Calculated properties

rigid-ion Morse (force field) predicts that ordered Mg₀.₅Zn₀.₅O (Pmmn) has a unit cell volume (16 atoms) of 148.6 Å³.

r²SCAN predicts that Cu₄AuIn (F-43m) has a unit cell volume of 336.2 Å³ and a number of formula units Z of 4.

LDA+U predicts that K₂HfTeO₆ (Fm-3m) has a unit cell volume of 498.7 Å³ and a number of atoms in the cell of 40.

r²SCAN predicts that Mg₃Be₁₂Sc₂N₁₂ (P-31m) has a unit cell volume (Z = 1) of 230.0 Å³.

PBE gives Sc₂PN (P4/mmm) a unit cell volume of 61.32 Å³ and a number of atoms in the cell of 4.

HSE06 predicts that TaPt₃ (Pm-3m) has a unit cell volume of 62.09 Å³ and a number of atoms in the cell of 4.

r²SCAN gives RuIr2Si6 (P-3m1) a unit cell volume (9 atoms) of 136.5 Å³.

PBEsol gives Ba3HfTi2O9 (P-3m1) a unit cell volume of 196.4 Å³ and a number of atoms in the cell of 15.

PBEsol gives FeCo₂Pd₅ (Pm) a unit cell volume of 106.6 Å³ and a number of formula units Z of 1.

rVV10 predicts that Si2H2Cl4 (P21/c) has a unit cell volume (Z = 2) of 356.8 Å³.

r²SCAN predicts that α-HGaO₂ (Pnma) has a unit cell volume of 131.2 Å³ and a number of formula units Z of 4.

PBE predicts that Pt₆GeSi₂ (P-6) has a unit cell volume (Z = 1) of 136.4 Å³ and a volume per atom of 15.16 Å³.